Calculated properties

Ba8Bi5F (I-4)
functional: r2SCAN+rVV10
average partial charge on barium by Bader partitioning: 1.25 e
average partial charge on bismuth by Bader partitioning: -1.81 e
average partial charge on fluorine by Bader partitioning: -0.93 e

Y5Ga2Bi (I4/mcm)
functional: DFT (r2SCAN)
wavelength of the reflectance dip: 460 nm
reflectivity at the bottom of the spectral dip: 35 %

Y4Au2Zn (R-3m)
functional: DFT (r2SCAN)
plasma frequency: 2.19 eV
root mean square (RMS) electron velocity on the Fermi surface: 2.88 ×10⁵ m/s
ρλ: 31.5 ×10⁻¹⁶ Ω m²
minimum plasma frequency: 2.03 eV
highest plasma frequency ω_p in any direction: 2.26 eV
product of bulk resistivity and mean free path (ρ_0λ) along the optimal axis: 29.5 ×10⁻¹⁶ Ω m²

ScTiCoRu (P4mm)
functional: DFT (r2SCAN)
EFG asymmetry (Co): 0.00
absolute value of eQV_zz/h at the cobalt nucleus: 16.8 MHz
highest Co NQR frequency: 3.60 MHz
ruthenium electric field gradient (V_zz): 2.67 ×10²¹ V/m²
EFG asymmetry (Ru): 0.00
absolute value of eQV_zz/h at the ruthenium nucleus: 29.7 MHz

GaZnAsS (R3m), Zn vacancy, in the growth environment that most promotes this defect
functional: r2SCAN with HSE06 band edges
remark: further charges may be stable
E_form (E_F at midgap): 0.55 eV

AlZnAsSe (R3m)
functional: r2SCANh
computed electronic band gap: 2.55 eV

BiPd6Fe (P4/mmm), (001) surface plane
functional: DFT (r2SCAN)
WF: 4.22 eV

VCu2RbS4 (Ama2), substitutional Mg on the Cu site, Wyckoff site 4a, x = 0, y = 0, z = 0.26
functional: r2SCAN with HSE06 band edges
no-phonon line energy for electron trapping by the defect in charge state +1: 1.12 eV
reorganisation energy λ for electron capture by a centre of charge +1: 0.19 eV
average phonon energy ⟨ħω⟩ for electron trapping at a defect of charge +1: 37 meV
lower-bound Huang-Rhys factor for capture of an electron by the defect with charge +1: 5.1
classical energy barrier to non-radiative electron capture by the defect in charge state +1: 1.15 eV
free-to-bound emission peak (radiative electron capture, initial q = +1): 0.93 eV

RuLaGeSi (P21/m)
functional: DFT (r2SCAN)
bulk modulus K: 119 GPa

NaUO2(AsO4) (P-1)
functional: r2SCAN shifted to the HSE06 gap
index of refraction at 589 nm for light polarized 29° from the c-axis: 1.71
refractive index at 589 nm for light polarized at 31° to b: 1.75
index of refraction at 589 nm along a principal axis tilted 59° from a: 1.77

La3Ni2Pd2Si4 (Immm)
functional: DFT (r2SCAN)
5d-projected electron count per La site in the occupied bands: 2.2
centre of gravity of the occupied La 5d states with respect to the Fermi energy: -2.39 eV
4f-projected electron count per La site in the occupied bands: 0.2
centre of gravity of the occupied La 4f states with respect to the Fermi energy: -1.72 eV
3d-projected electron count per Ni site in the occupied bands: 8.9
centre of gravity of the occupied Ni 3d states with respect to the Fermi energy: -1.84 eV

Y8CoIr2 (C2/m)
functional: DFT (r2SCAN)
imaginary part of the interband dielectric function at 0.5 eV: 65
imaginary part of the interband dielectric function at 0.75 eV: 40
imaginary part of the interband dielectric function at 1 eV: 29
imaginary part of the interband dielectric function at 1.25 eV: 24
imaginary part of the interband dielectric function at 1.5 eV: 22
imaginary part of the interband dielectric function at 2 eV: 16

Lu2GeO5 (Pnma)
functional: DFT (r2SCAN)
DOS effective mass m_d* of the conduction band: 0.41 m0
CB effective density of states at 300 K: 6.6e+18 cm⁻³
energy separation between the two lowest conduction bands: 0.69 eV
valence-band hole effective mass: 3.0 m0
hole density-of-states effective mass: 9.8 m0
N_v at 300 K: 7.7e+20 cm⁻³

WVCa2O6 (P21/c)
functional: r2SCAN+U
shear modulus μ: 87.1 GPa
elastic modulus (E): 221 GPa
Poisson's ratio (μ): 0.27
crystallographic density D_x: 5.85 g/cm3
hydrostatic bulk modulus: 158 GPa
universal anisotropy: 0.19

Al8Ir4Ti3 (Fm-3m)
functional: DFT (r2SCAN)
N(E_F) including spin-orbit coupling: 0.36 per eV per atom
E_coh with spin-orbit coupling: 5.44 eV/atom

Zn2Cd2NaAs3 (R-3m)
functional: r2SCAN shifted to the HSE06 gap
computed absorption edge offset above E_g: 0.06 eV
absorption threshold for vertical transitions at α = 10 μm⁻¹: 1.92 eV
589 nm absorption coefficient due to k-conserving transitions: 19 per μm
photovoltaic efficiency limit of a 0.5 μm film from direct optical transitions: 10.2 %

Fe2ZrB2 (I4/mmm)
functional: r2SCAN + SOC
spin magnetization: 0.87 T

Rb2NpS4 (I4/mmm)
functional: r2SCAN+rVV10
elastic stiffness constant C11: 95.8 GPa
elastic stiffness constant C12: 9.9 GPa
elastic stiffness constant C13: 12.6 GPa
elastic stiffness constant C33: 51.0 GPa
elastic stiffness constant C44: 4.2 GPa
elastic stiffness constant C66: 15.7 GPa

iron pyrite (FeS2)
functional: PBE0
bulk modulus K: 132 GPa
measured: bulk modulus 147.9 GPa (pyrite, from elastic constants)

1T-SnSe2 (P-3m1), substitutional Br on the Se site
functional: r2SCAN+rVV10 with HSE06 band edges
remark: further charges may be stable
(+1/0) donor level above the valence band: 1.28 eV
(+1/0) donor level below the conduction band: 0.02 eV

Zn3Cu8Y3 (Immm)
functional: DFT (r2SCAN)
average atomic basin volume of yttrium from Bader analysis: 15.3 Å³
average atomic basin volume of copper from Bader analysis: 16.4 Å³
average atomic basin volume of zinc from Bader analysis: 15.6 Å³

amorphous Ge26Si7P14Te53 (at.%)
functional: r2SCAN+rVV10
remark: a learned potential made the glass; its conductivities tend to be high
minimum thermal conductivity at 300 K (Cahill-Pohl model): 0.29 W/(m K)
Cahill–Pohl κ_min in the high-temperature limit: 0.30 W/(m K)
longitudinal wave velocity: 2.52 km/s
shear sound velocity: 1.40 km/s

TiOBr (Pmmn)
functional: r2SCAN+U+rVV10
average phonon frequency of the Ti atoms: 261 1/cm
average phonon frequency of the O atoms: 420 1/cm
average phonon frequency of the Br atoms: 120 1/cm

Al3CuAgNiZr3 (P-6)
functional: DFT-PBEsol
mean density of states in a window of roughly ±0.2 eV centred on E_F: 0.542 states/eV per atom
arithmetic mean of the Voigt and Reuss shear moduli: 65.82 GPa
E_VRH: 169.7 GPa
elastic constant C11: 206.6 GPa
elastic constant C12: 86.20 GPa
elastic constant C13: 111.1 GPa

α-AlCaF5, substitutional La on the Ca site, in the growth environment that most promotes this defect
functional: r2SCAN with HSE06 band edges
remark: further charges may be stable
E_form (E_F at midgap): -0.93 eV

amorphous (SiO2)0.316(SrO)0.294(Al2O3)0.13(ZrO2)0.26
functional: r2SCAN+rVV10
remark: a learned potential made the glass
minimum thermal conductivity at 300 K (Cahill-Pohl model): 0.94 W/(m K)
Cahill–Pohl κ_min in the high-temperature limit: 1.1 W/(m K)
longitudinal wave velocity: 5.32 km/s
shear sound velocity: 2.88 km/s

AlB2-type TiU2
functional: PBEsol + SOC
room-temperature resistivity: 66.0 uOhm cm

ZnLaPO (P4/nmm), substitutional C on the P site, in the growth environment that most promotes this defect
functional: r2SCAN with HSE06 band edges
remark: further charges may be stable
E_form (E_F at midgap): 2.63 eV

CaNi2P4O14 (P1)
functional: r2SCAN+U
elastic stiffness constant C44: 43.7 GPa
elastic stiffness constant C55: 38.6 GPa
elastic stiffness constant C66: 32.8 GPa
elastic stiffness constant C14: 1.6 GPa
elastic stiffness constant C15: 0.2 GPa
elastic stiffness constant C16: 3.2 GPa

InZnPt2Sr (I-4m2)
functional: DFT (r2SCAN)
imaginary part of the interband dielectric function at 3 eV: 10
imaginary part of the interband dielectric function at 5 eV: 4.1

Ni5MoNb6 (Immm)
functional: DFT-PBEsol
V/N: 14.5 Å³ per atom

Zr2As2O12S (Cc)
functional: DFT (r2SCAN)
remark: signs depend on the cell's orientation
Pockels tensor component r21: -0.43 pm/V
Pockels tensor component r23: 0.26 pm/V
Pockels tensor component r33: 0.13 pm/V
Pockels tensor component r51: 0.02 pm/V